Compound, Space group, Method, Result
ZrCe₂Ca₃N₆, C2/m, r2SCAN meta-GGA, mean Bader charge (Ca) 1.45 e; mean Bader charge (Ce) 1.98 e; mean Bader charge (Zr) 2.29 e; mean Bader charge (N) -1.77 e
CrSrN₂, P2₁/c, r2SCAN meta-GGA, mean Bader charge (Sr) 1.51 e; mean Bader charge (Cr) 1.54 e; mean Bader charge (N) -1.53 e
CaNi2Zn9, P6/mmm, r2SCAN meta-GGA, mean Bader charge (Ca) 1.28 e; mean Bader charge (Ni) -0.45 e; mean Bader charge (Zn) -0.04 e
Ir₃Mn, Pmmm, r2SCAN meta-GGA, mean Bader charge (Mn) 0.91 e; mean Bader charge (Ir) -0.30 e
Sn₂YLa₃, Ibam, r2SCAN meta-GGA, mean Bader charge (La) 1.08 e; mean Bader charge (Y) 1.04 e; mean Bader charge (Sn) -2.14 e
Cs4Mg3F10, Cmce, r2SCAN meta-GGA, mean Bader charge (Cs) 0.92 e; mean Bader charge (Mg) 1.78 e; mean Bader charge (F) -0.90 e
Sr₂SbO₂Se₂, C2/m, r2SCAN meta-GGA, mean Bader charge (Sr) 1.57 e; mean Bader charge (Sb) 1.68 e; mean Bader charge (O) -1.37 e; mean Bader charge (Se) -1.04 e
Bi₅La₄Sr, Immm, r²SCAN+rVV10, mean Bader charge (Sr) 1.38 e; mean Bader charge (La) 1.55 e; mean Bader charge (Bi) -1.51 e